crystal; symmetry; case; theory; remark; result
Ba3CdU2S9; P-3m1, trigonal; -; r2SCAN+rVV10; -; "field gradient Vzz (Cd) -0.22 ×10²¹ V/m²; field gradient's asymmetry (Cd) 0.00"
LiLaSTe; P3m1, trigonal; -; PBEsol; -; formation energy -1.61 eV per atom
SrV2PdO8; P-3, trigonal; -; PBEsol; -; volume 13.3 Å³ per atom
Pt3CuGa; C2/c; -; r2SCAN; -; "interband ε2 (0.5 eV) 98; interband ε2 (0.75 eV) 45; interband ε2 (1 eV) 31; interband ε2 (1.25 eV) 25; interband ε2 (1.5 eV) 23; interband ε2 (2 eV) 16"
Sr2AgBi; Fm-3m; (110) surface, 5.6 Å film; MACE-MPA-0 (machine-learned potential); -; surface energy 0.44 J/m²
SrAuSn2Si; I4mm, tetragonal; -; optB86b-vdW; -; volume 24.6 Å³ per atom
SrCuNb2O6F; I-4m2, tetragonal; holes in the valence band; HSE06 with spin–orbit coupling; The holes are so heavy that they may hop rather than move in bands, which the calculation assumes; "highest power factor over relaxation time (300 K) 6.0 ×10¹⁰ W/(m K² s); highest power factor over relaxation time (600 K) 8.0 ×10¹⁰ W/(m K² s); highest power factor over relaxation time (900 K) 8.0 ×10¹⁰ W/(m K² s)"
Ta2Rh3Pt3; Pmmm, orthorhombic; -; r2SCAN; -; "states at Fermi level with spin-orbit coupling 0.50 per eV per atom; cohesive energy with spin-orbit coupling 6.51 eV/atom"
Ba2Pd2Ga3; C2/m, monoclinic; -; r2SCAN; -; states at the Fermi level 0.50 per eV per atom
Al3N2As; P3m1, trigonal; cell parameters taken from Al3N2P; r2SCAN; without LO-TO splitting; highest zone-center phonon frequency 791 cm⁻¹
ScAl5As5Se; P1, triclinic; -; HSE06; -; formation energy -0.55 eV per atom
ZrTiTe4; P2/m, monoclinic; sodium substitutional on titanium, substitution level 1/4; PET-OMAD-S (machine-learned potential); doubtful: it includes the strain energy of another functional's geometry; substitution energy 2.04 eV
a-Y0.4O0.6; -; palladium substitutional on yttrium, site-averaged, EF at VBM, μ from fcc Pd and hcp Y; r2SCAN; "the same calculation in HSE06 failed its lab check; a learned potential made the glass"; "formation energy (charge +1) 7.60 eV; formation energy (charge 0) 8.54 eV; formation energy (charge -1) 9.64 eV; formation energy (charge -2) 12.21 eV; formation energy (charge -3) 14.71 eV"
LaIrGe2Si; I4mm, tetragonal; -; optB88-vdW; -; density of states within about 0.2 eV of the Fermi level 0.339 states/eV per atom
RaCaMgAs2; Cmc2_1, orthorhombic; -; r2SCAN+rVV10; -; volume 28.9 Å³ per atom
ScNiPb; P-62m, hexagonal; -; r2SCAN; -; volume 18.5 Å³ per atom
C10H6Cd2O10; C2/c, monoclinic; -; HSE06; -; calculated band gap 4.02 eV
Bi2MgTiO6; P4mm; -; r2SCAN; -; "electrons per atom (filled shells, Bi 6s) 1.8; band centre from the valence band top (filled shells, Bi 6s) -9.04 eV; electrons per atom (filled shells, Bi 6p) 1.3; band centre from the valence band top (filled shells, Bi 6p) -4.14 eV; electrons per atom (filled shells, Ti 3d) 2.0; band centre from the valence band top (filled shells, Ti 3d) -4.02 eV"
TiS2/monolayer GaSe contact; -; -; r2SCAN+rVV10; -; "unrelaxed work of separation 0.239 J/m²; spacing 3.40 Å; work function of the contact 5.98 eV; change of vacuum level on adding the sheet -0.272 eV"
NaTlWF6; P-31c, trigonal; -; r2SCAN+U; -; "energy above hull 31 meV/atom; density 5.21 g/cm³"
IrZnBi; I4/mmm; -; r2SCAN; -; states at the Fermi level 0.37 per eV per atom
SrIrAuGa2; P4/nmm; -; r2SCAN; -; "interband ε2 (0.5 eV) 71; interband ε2 (0.75 eV) 57; interband ε2 (1 eV) 34; interband ε2 (1.25 eV) 25; interband ε2 (1.5 eV) 25; interband ε2 (2 eV) 18"
Ca2CdAs2; Cmc2_1, orthorhombic; -; a fit to the RPA's screening (on r2SCAN's bands); -; inverse range of the screening 1.20 Å⁻¹
NiSnO3; R3c, rhombohedral; -; r2SCAN+U; -; net magnetic moment 0.00 μB per atom